Simulation summary

Q: What does r2SCAN+D3 give for PoSe₂ (space group P-3m1)?
A: The Debye sound velocity is 1.66 km s⁻¹, the longitudinal sound velocity along the fastest direction is 3.50 km s⁻¹, the minimum sound velocity over all directions is 1.18 km s⁻¹, the acoustic impedance Z (polycrystal) is 19.1 MRayl and the amorphous limit of the lattice thermal conductivity at 300 K from the Cahill model is 0.34 W/m-K.